DFT results

- monoclinic AgBrHI in Pm: r2SCAN meta-GGA (remark: doubtful) direction-averaged hole mass m_h (harmonic mean) 0.534 m₀
- orthorhombic Rb2P3 (001)/monoclinic tantalum oxynitride (11-1) interface: r2SCAN+rVV10 W_sep 0.388 J/m^2, shortest interatomic distance across the interface 2.92 Å, interfacial dipole -2.97 eV